## cubic Hf4C3N [#221]
GGA-PBEsol results
cell volume V: 96.73 Å³
number of formula units Z: 1

## tetragonal Si3C2Ge [#119]
PET-MAD-S 1.6 (machine-learned potential) results
unit cell volume: 157.3 Å³
number of formula units Z: 2

## hexagonal UHg2 [#191]
r²SCAN results
cell volume V: 69.32 Å³
number of formula units Z: 1
volume per atom: 23.11 Å³

## tetragonal InGaTe2 [#140]
GGA-PBEsol results
conventional cell volume: 454.1 Å³
number of formula units Z: 4

## orthorhombic Cs2Au2Zr2PN3 [#42]
GGA-PBE results
cell volume V: 1112 Å³
number of formula units Z: 4

## tetragonal ScZrCdZn [#99]
r²SCAN results
unit cell volume: 79.84 Å³
number of atoms in the cell: 4
volume per atom: 19.96 Å³

## orthorhombic KSeO2F [#62]
r2SCAN+rVV10 results
cell volume V (Z = 4): 352.4 Å³

## Ni3Au2 [R-3m]
GGA-PBEsol results
unit cell volume (hexagonal axes, Z = 3): 200.4 Å³

## Rb2Cr(SO4)2·6H2O [P21/c]
r2SCAN+U results
conventional cell volume (62 atoms): 698.7 Å³

## V4GaSnC2 [P-6m2]
r2SCAN+SOC results
unit cell volume: 100.4 Å³
number of atoms in the cell: 8
volume per atom: 12.54 Å³

## rhombohedral CaZn2O3 [#166]
r²SCAN results
unit cell volume (hexagonal axes, 18 atoms): 197.8 Å³

## tetragonal Ba8Mg [#139]
r²SCAN results
volume of the conventional unit cell (18 atoms): 1059 Å³

## monoclinic Lu2Te3 [#12]
r2SCAN+D4 results
conventional cell volume: 1655 Å³
number of atoms in the cell: 50

## monoclinic LiScBr4 [#10]
r2SCAN+rVV10 results
volume of the unit cell (Z = 1): 159.1 Å³
volume per atom: 26.52 Å³

## Sr2ZnO3 [Imm2]
r²SCAN results
unit cell volume (Z = 2): 180.6 Å³

## Nb3CS2 [P-3m1]
GGA-PBEsol results
unit-cell volume (Z = 2): 168.0 Å³

## MnPtCu2 [P4/mmm]
r²SCAN results
cell volume V: 53.08 Å³
number of atoms in the cell: 4

## tetragonal KSrTa2O6 [#123]
GGA-PBE results
cell volume V (10 atoms): 132.0 Å³

## rock-salt SrS [Fm-3m]
GGA-PBE results
cell volume: 222.1 Å³
number of formula units Z: 4

## tetragonal Cu2HgTiS4 [#121]
SevenNet-l3i5 (machine-learned potential) results
cell volume V (Z = 2): 330.2 Å³

## cubic Ta3NbCo4Si4 [#215]
GAM results
volume of the conventional unit cell: 173.0 Å³
number of formula units Z: 1

## YIrSi [Pnma]
r²SCAN results
cell volume V (Z = 4): 214.9 Å³

## cubic Ti4Co4SbAs3 [#215]
GGA-PBEsol results
conventional cell volume: 176.8 Å³
number of formula units Z: 1

## rhombohedral CsMnCl3 [#166]
GGA-PBEsol results
remark: not the ground state
unit cell volume (hexagonal axes): 1211 Å³
number of atoms in the cell: 45

## trigonal Ca3HfMn2O9 [#164]
r²SCAN results
volume of the unit cell (Z = 1): 170.0 Å³
volume per atom: 11.33 Å³

## orthorhombic TaMoPt2 [#47]
r²SCAN results
cell volume (4 atoms): 62.54 Å³

## triclinic Zn2WO5 [#2]
r²SCAN results
unit cell volume (Z = 2): 206.2 Å³
volume per atom: 12.89 Å³

## orthorhombic ordered In0.8Al0.2As0.4Sb0.6 [#44]
PET-MAD-S 1.6 (machine-learned potential) results
cell volume V (20 atoms): 620.4 Å³

## Ba2CoSi2O7 [P-421m]
GGA-PBEsol results
unit-cell volume (24 atoms): 364.0 Å³
volume per atom: 15.17 Å³

## monoclinic ordered Y3Sc0.5Ga0.5N4 [#12]
LDA results
unit cell volume: 416.8 Å³
number of atoms in the cell: 32

## AgGa4Al4 [I4/mmm]
revTPSS results
volume of the unit cell (Z = 2): 296.8 Å³

## orthorhombic Ti2ReO6 [#60]
r²SCAN results
unit cell volume (Z = 4): 376.6 Å³